Within r²SCAN, Ba2TiTaO6 (space group P4/mmm) is found to have a cell volume (Z = 1) of 133.1 Å³.

Within PBE, Sr2Pb2BiAs2Cl3 (space group Cm) is found to have a unit-cell volume (Z = 2) of 620.1 Å³.

Co3PtSiGe (space group Pm) was studied in SevenNet-0 (machine-learned potential), where its cell volume V (Z = 2) equals 148.4 Å³.

Within r²SCAN+rVV10, K3Se5 (space group P1, #1) is found to have a conventional cell volume (Z = 2) of 505.9 Å³.

Mg2SiGeBi4 (space group I-4, #82) was studied in AM05, where its cell volume V equals 543.4 Å³ and its number of atoms in the cell equals 16.

Within r²SCAN+U, Li5Ni2(PO4)3 (space group P21/m) is found to have a cell volume V (Z = 2) of 467.7 Å³.

Within PBE+D4, BeTe (space group F-43m, #216) is found to have a volume of the unit cell of 175.3 Å³ and a number of atoms in the cell of 8.

Ga3BN2As2 (space group Cm) was studied in r²SCAN, where its cell volume V equals 233.5 Å³ and its number of atoms in the cell equals 16.

Within r²SCAN+D3(BJ)-ATM+SOC, Cd2Hg3Te5 (space group R3m, #160) is found to have a unit cell volume (hexagonal axes, 30 atoms) of 1040 Å³.

2H-AlP was studied in GFN1-xTB (tight binding), where its unit-cell volume (Z = 2) equals 86.02 Å³.

Within PBEsol, Sc3Zr (space group I4/mmm, #139) is found to have a unit cell volume of 182.7 Å³, a number of formula units Z of 2 and a volume per atom of 22.84 Å³.

Within PBEsol, In2GaFeTe6 (space group P-6m2, #187) is found to have a conventional cell volume (10 atoms) of 295.7 Å³.

Within r²SCAN+rVV10, HfTiN2 (space group P4/mmm, #123) is found to have a unit cell volume (4 atoms) of 42.36 Å³ and a volume per atom of 10.59 Å³.

Within PBEsol, YPt2Si2 (space group I4/mmm) is found to have a volume of the conventional unit cell (10 atoms) of 167.9 Å³.

Within PET-MAD-S 1.6+D3(BJ) (machine-learned potential), SnPtS4 (space group P2/m, #10) is found to have a unit cell volume of 124.4 Å³ and a number of formula units Z of 1.

RuIrGeSi (space group P4mm, #99) was studied in SevenNet-0 (machine-learned potential) (remark: doubtful: it relaxed to a cell whose proportions differ from the given one's by over 8%), where its unit cell volume equals 57.60 Å³, its number of atoms in the cell equals 4 and its volume per atom equals 14.40 Å³.

Within PBEsol, K2AgVCl6 (space group P-3m1) is found to have a volume of the unit cell of 263.4 Å³, a number of atoms in the cell of 10 and a volume per atom of 26.34 Å³.

Within r²SCAN, K3IrH6 (space group Fm-3m) is found to have a unit cell volume (40 atoms) of 578.4 Å³.

Within PBEsol, ThGa2 (space group P6/mmm, #191) is found to have a unit-cell volume of 64.65 Å³ and a number of atoms in the cell of 3.

V8Ir (space group I4/mmm) was studied in SevenNet-l3i5 (machine-learned potential), where its unit-cell volume (Z = 2) equals 249.2 Å³.

ThCo2Be2 (space group I4/mmm) was studied in r²SCAN, where its unit cell volume equals 137.2 Å³ and its number of atoms in the cell equals 10.

BiTeF (space group P63mc, #186) was studied in rev-vdW-DF2, where its conventional cell volume equals 162.9 Å³, its number of atoms in the cell equals 6 and its volume per atom equals 27.15 Å³.

Fe2Sb (space group P4/nmm) was studied in PET-OMat-S (machine-learned potential), where its unit-cell volume (Z = 2) equals 94.46 Å³.

Within r²SCAN+U, NaMnSi2O6 (space group C2/c) is found to have a unit cell volume (Z = 4) of 425.6 Å³ and a volume per atom of 10.64 Å³.

Na4MgSi2Se6 (space group C2, #5) was studied in r²SCAN, where its unit cell volume (Z = 2) equals 612.6 Å³.

Mg2CdY3PtCu2 (space group Amm2) was studied in PET-OMat-S (machine-learned potential), where its unit cell volume (Z = 2) equals 387.8 Å³ and its volume per atom equals 21.55 Å³.

Within LDA, NbSe2 (space group P63/mmc, #194) is found to have a unit cell volume (6 atoms) of 120.7 Å³.

Within r²SCAN, TiNb5Mn9Sn5 (space group I-4) is found to have a unit cell volume of 668.4 Å³, a number of atoms in the cell of 40 and a volume per atom of 16.71 Å³.

Within r²SCAN+rVV10, Tl8RuP7O16F16 (space group Amm2) is found to have a unit cell volume of 1561 Å³ and a number of atoms in the cell of 96.

MgMn2As2 (space group P-3m1, #164) was studied in r²SCAN+rVV10, where its unit cell volume (Z = 1) equals 96.25 Å³ and its volume per atom equals 19.25 Å³.

Within PBEsol, V2Nb5 (space group R-3m, #166) is found to have a unit-cell volume (hexagonal axes) of 341.6 Å³ and a number of formula units Z of 3.

Within rev-vdW-DF2, VSeTe (space group P3m1, #156) is found to have a unit cell volume of 200.5 Å³, a number of atoms in the cell of 9 and a volume per atom of 22.28 Å³.